DFT results

According to r2SCAN+rVV10 shifted to the HSE06 gap, CdPdH2F8 (C2/m, No. 12) has a direct absorption onset at α = 1 μm⁻¹ of 4.84 eV, a theoretical energy difference ΔE (absorption onset minus band gap) of 0.71 eV, a direct absorption onset at α = 10 μm⁻¹ of 5.73 eV, an absorption coefficient at 589 nm from direct transitions of 0.00 per μm and an ideal solar cell efficiency for a 0.5 μm thick absorber with direct absorption only of 0.0 %. At the r2SCAN shifted to the HSE06 gap level, K2CuF5 (P4/mmm) shows a direct absorption onset at α = 1 μm⁻¹ of 4.32 eV, a theoretical energy difference ΔE (absorption onset minus band gap) of 0.69 eV, a direct absorption onset at α = 10 μm⁻¹ of 4.35 eV, an absorption coefficient at 589 nm from direct transitions of 0.00 per μm and an ideal solar cell efficiency for a 0.5 μm thick absorber with direct absorption only of 0.0 %. At the r2SCAN+rVV10 shifted to the HSE06 gap level, CH7N3O4S (P21/c) shows a direct absorption onset at α = 1 μm⁻¹ of 7.24 eV, a theoretical energy difference ΔE (absorption onset minus band gap) of 0.00 eV, a direct absorption onset at α = 10 μm⁻¹ of 7.25 eV, an absorption coefficient at 589 nm from direct transitions of 0.00 per μm and an ideal solar cell efficiency for a 0.5 μm thick absorber with direct absorption only of 0.0 %. At the r2SCAN+rVV10 shifted to the HSE06 gap level, CmI2Cl (C2/m, No. 12) shows a direct absorption onset at α = 1 μm⁻¹ of 4.19 eV, a theoretical energy difference ΔE (absorption onset minus band gap) of 0.33 eV, a direct absorption onset at α = 10 μm⁻¹ of 4.43 eV, an absorption coefficient at 589 nm from direct transitions of 0.00 per μm and an ideal solar cell efficiency for a 0.5 μm thick absorber with direct absorption only of 0.0 %. At the r2SCAN+U shifted to the HSE06 gap level, CaMnF4 (I4/mcm, No. 140) shows a direct absorption onset at α = 1 μm⁻¹ of 7.05 eV, a theoretical energy difference ΔE (absorption onset minus band gap) of 1.37 eV, a direct absorption onset at α = 10 μm⁻¹ of 7.12 eV, an absorption coefficient at 589 nm from direct transitions of 0.00 per μm and an ideal solar cell efficiency for a 0.5 μm thick absorber with direct absorption only of 0.0 %. According to r2SCAN+rVV10 shifted to the HSE06 gap, C6H4N6 (P2_1/c, No. 14) has a direct absorption onset at α = 1 μm⁻¹ of 4.02 eV, a theoretical energy difference ΔE (absorption onset minus band gap) of 0.09 eV, a direct absorption onset at α = 10 μm⁻¹ of 4.28 eV, an absorption coefficient at 589 nm from direct transitions of 0.00 per μm and an ideal solar cell efficiency for a 0.5 μm thick absorber with direct absorption only of 0.0 %. At the r2SCAN+U shifted to the HSE06 gap level, Zn3V4(PO4)6 (P-1, No. 2) shows a direct absorption onset at α = 1 μm⁻¹ of 3.29 eV, a theoretical energy difference ΔE (absorption onset minus band gap) of 0.01 eV, a direct absorption onset at α = 10 μm⁻¹ of 4.89 eV, an absorption coefficient at 589 nm from direct transitions of 0.00 per μm and an ideal solar cell efficiency for a 0.5 μm thick absorber with direct absorption only of 1.5 %. At the r2SCAN+U shifted to the HSE06 gap level, Mn2NbO3(PO4) (Cm) shows a direct absorption onset at α = 1 μm⁻¹ of 4.13 eV, a theoretical energy difference ΔE (absorption onset minus band gap) of 0.11 eV, a direct absorption onset at α = 10 μm⁻¹ of 4.17 eV, an absorption coefficient at 589 nm from direct transitions of 0.00 per μm and an ideal solar cell efficiency for a 0.5 μm thick absorber with direct absorption only of 0.0 %. At the r2SCAN shifted to the HSE06 gap level, CaAcPuO6 (P-31c, No. 163) shows a direct absorption onset at α = 1 μm⁻¹ of 3.24 eV, a theoretical energy difference ΔE (absorption onset minus band gap) of 0.04 eV, a direct absorption onset at α = 10 μm⁻¹ of 3.52 eV, an absorption coefficient at 589 nm from direct transitions of 0.00 per μm and an ideal solar cell efficiency for a 0.5 μm thick absorber with direct absorption only of 2.6 %. According to r2SCAN+rVV10 shifted to the HSE06 gap, Fr2IF (P4/nmm, No. 129) has a direct absorption onset at α = 1 μm⁻¹ of 4.72 eV, a theoretical energy difference ΔE (absorption onset minus band gap) of 0.06 eV, a direct absorption onset at α = 10 μm⁻¹ of 5.41 eV, an absorption coefficient at 589 nm from direct transitions of 0.00 per μm and an ideal solar cell efficiency for a 0.5 μm thick absorber with direct absorption only of 0.0 %. At the r2SCAN+rVV10 shifted to the HSE06 gap level, Tl2Mg(CO3)2 (R-3, No. 148) shows a direct absorption onset at α = 1 μm⁻¹ of 4.52 eV, a theoretical energy difference ΔE (absorption onset minus band gap) of 0.94 eV, a direct absorption onset at α = 10 μm⁻¹ of 4.56 eV, an absorption coefficient at 589 nm from direct transitions of 0.00 per μm and an ideal solar cell efficiency for a 0.5 μm thick absorber with direct absorption only of 0.0 %. According to r2SCAN shifted to the HSE06 gap, FrIn(SeO4)2 (P-3) has a direct absorption onset at α = 1 μm⁻¹ of 5.86 eV, a theoretical energy difference ΔE (absorption onset minus band gap) of 0.88 eV, a direct absorption onset at α = 10 μm⁻¹ of 6.25 eV, an absorption coefficient at 589 nm from direct transitions of 0.00 per μm and an ideal solar cell efficiency for a 0.5 μm thick absorber with direct absorption only of 0.0 %. According to r2SCAN shifted to the HSE06 gap, K2Pt(PO4)2 (P-3, No. 147) has a direct absorption onset at α = 1 μm⁻¹ of 4.16 eV, a theoretical energy difference ΔE (absorption onset minus band gap) of 0.02 eV, a direct absorption onset at α = 10 μm⁻¹ of 4.55 eV, an absorption coefficient at 589 nm from direct transitions of 0.00 per μm and an ideal solar cell efficiency for a 0.5 μm thick absorber with direct absorption only of 0.0 %. According to r2SCAN shifted to the HSE06 gap, NaAu(IO3)4 (P1, No. 1) has a direct absorption onset at α = 1 μm⁻¹ of 3.64 eV, a theoretical energy difference ΔE (absorption onset minus band gap) of 0.04 eV, a direct absorption onset at α = 10 μm⁻¹ of 3.83 eV, an absorption coefficient at 589 nm from direct transitions of 0.00 per μm and an ideal solar cell efficiency for a 0.5 μm thick absorber with direct absorption only of 0.7 %. According to r2SCAN+rVV10 shifted to the HSE06 gap, C16H12N2O4S (P-1, No. 2) has a direct absorption onset at α = 1 μm⁻¹ of 3.53 eV, a theoretical energy difference ΔE (absorption onset minus band gap) of 0.24 eV, a direct absorption onset at α = 10 μm⁻¹ of 3.55 eV, an absorption coefficient at 589 nm from direct transitions of 0.00 per μm and an ideal solar cell efficiency for a 0.5 μm thick absorber with direct absorption only of 1.1 %. According to r2SCAN+rVV10 shifted to the HSE06 gap, Na2TlTbCl6 (R3, No. 146) (remark: 4f levels left out) has a direct absorption onset at α = 1 μm⁻¹ of 5.48 eV, a theoretical energy difference ΔE (absorption onset minus band gap) of 0.00 eV, a direct absorption onset at α = 10 μm⁻¹ of 5.64 eV, an absorption coefficient at 589 nm from direct transitions of 0.00 per μm and an ideal solar cell efficiency for a 0.5 μm thick absorber with direct absorption only of 0.0 %. According to r2SCAN+U shifted to the HSE06 gap, Na2ZnMn2O6 (C2/m) has a direct absorption onset at α = 1 μm⁻¹ of 3.49 eV, a theoretical energy difference ΔE (absorption onset minus band gap) of 0.09 eV, a direct absorption onset at α = 10 μm⁻¹ of 4.17 eV, an absorption coefficient at 589 nm from direct transitions of 0.00 per μm and an ideal solar cell efficiency for a 0.5 μm thick absorber with direct absorption only of 1.3 %. According to r2SCAN shifted to the HSE06 gap, Ba4InNbO8 (Cmmm, No. 65) has a direct absorption onset at α = 1 μm⁻¹ of 4.92 eV, a theoretical energy difference ΔE (absorption onset minus band gap) of 0.32 eV, a direct absorption onset at α = 10 μm⁻¹ of 5.14 eV, an absorption coefficient at 589 nm from direct transitions of 0.00 per μm and an ideal solar cell efficiency for a 0.5 μm thick absorber with direct absorption only of 0.0 %. According to r2SCAN shifted to the HSE06 gap, Ba3Cu2F12 (Pnnm) has a direct absorption onset at α = 1 μm⁻¹ of 3.19 eV, a theoretical energy difference ΔE (absorption onset minus band gap) of 0.03 eV, a direct absorption onset at α = 10 μm⁻¹ of 3.70 eV, an absorption coefficient at 589 nm from direct transitions of 0.00 per μm and an ideal solar cell efficiency for a 0.5 μm thick absorber with direct absorption only of 1.9 %. At the r2SCAN shifted to the HSE06 gap level, Sr(BF4)F (C2/c, No. 15) shows a direct absorption onset at α = 1 μm⁻¹ of 8.37 eV, a theoretical energy difference ΔE (absorption onset minus band gap) of 0.29 eV, a direct absorption onset at α = 10 μm⁻¹ of 10.88 eV, an absorption coefficient at 589 nm from direct transitions of 0.00 per μm and an ideal solar cell efficiency for a 0.5 μm thick absorber with direct absorption only of 0.0 %. At the r2SCAN+U shifted to the HSE06 gap level, Cr2W3O12 (R-3, No. 148) shows a direct absorption onset at α = 1 μm⁻¹ of 4.75 eV, a theoretical energy difference ΔE (absorption onset minus band gap) of 0.02 eV, a direct absorption onset at α = 10 μm⁻¹ of 5.01 eV, an absorption coefficient at 589 nm from direct transitions of 0.00 per μm and an ideal solar cell efficiency for a 0.5 μm thick absorber with direct absorption only of 0.0 %. According to r2SCAN+rVV10 shifted to the HSE06 gap, CsCdBrCl2 (P4/mmm, No. 123) has a direct absorption onset at α = 1 μm⁻¹ of 3.29 eV, a theoretical energy difference ΔE (absorption onset minus band gap) of 0.69 eV, a direct absorption onset at α = 10 μm⁻¹ of 5.44 eV, an absorption coefficient at 589 nm from direct transitions of 0.00 per μm and an ideal solar cell efficiency for a 0.5 μm thick absorber with direct absorption only of 1.7 %. At the r2SCAN+rVV10 shifted to the HSE06 gap level, CsRbHfCl6 (P-31c) shows a direct absorption onset at α = 1 μm⁻¹ of 5.69 eV, a theoretical energy difference ΔE (absorption onset minus band gap) of 0.03 eV, a direct absorption onset at α = 10 μm⁻¹ of 5.75 eV, an absorption coefficient at 589 nm from direct transitions of 0.00 per μm and an ideal solar cell efficiency for a 0.5 μm thick absorber with direct absorption only of 0.0 %. According to r2SCAN+U shifted to the HSE06 gap, MgCo2Mn2O8 (Imm2, No. 44) has a direct absorption onset at α = 1 μm⁻¹ of 3.45 eV, a theoretical energy difference ΔE (absorption onset minus band gap) of 0.28 eV, a direct absorption onset at α = 10 μm⁻¹ of 3.81 eV, an absorption coefficient at 589 nm from direct transitions of 0.00 per μm and an ideal solar cell efficiency for a 0.5 μm thick absorber with direct absorption only of 1.4 %.